Simulation summary

We ran EAM (force field) on CoPtAl2 (R3, rhombohedral) and found that its unit-cell volume (hexagonal axes, Z = 12) is 694.3 Å³ and its volume per atom is 14.47 Å³.

We ran r2SCAN+U on Ba2VMoO6 (I4/mmm, tetragonal) and found that its conventional cell volume is 260.8 Å³ and its number of formula units Z is 2.

We ran SevenNet-0+D3(BJ) (machine-learned potential) on rutile titanium(IV) oxide and found that its unit cell volume is 63.03 Å³ and its number of atoms in the cell is 6.

When Hf4NbMoC5N (P1) is calculated with HSE06 hybrid DFT, the unit cell volume (Z = 1) is 139.7 Å³.

We ran DFT-LDA on Cu2CdSnTe4 (I-42m, tetragonal) and found that its cell volume V is 452.6 Å³, its number of atoms in the cell is 16 and its volume per atom is 28.29 Å³.

We ran GGA-PBEsol on SnGeSTe (R3m, rhombohedral) and found that its unit-cell volume (hexagonal axes, 12 atoms) is 298.8 Å³.

We ran GGA-PBEsol on SrAl2TeSe3 (Aem2, orthorhombic) and found that its unit cell volume is 769.7 Å³ and its number of atoms in the cell is 28.

When D022 NbAl3 (I4/mmm) is calculated with GGA-PBE, the volume of the unit cell is 128.1 Å³ and the number of atoms in the cell is 8.

We ran r2SCAN meta-GGA on Y3Au7Si4 (C2/m) and found that its unit-cell volume is 522.2 Å³ and its number of atoms in the cell is 28.

When MgMnAs (P-62m) is calculated with r2SCAN meta-GGA, the volume of the conventional unit cell (Z = 3) is 152.5 Å³.

We ran PET-OMat-S (machine-learned potential) on VNb4 (C2/m, monoclinic) and found that its unit cell volume is 174.3 Å³ and its number of atoms in the cell is 10.

When BaAg2MnV2O8 (P-3, trigonal) is calculated with r2SCAN+U, the volume of the conventional unit cell is 194.9 Å³ and the number of atoms in the cell is 14.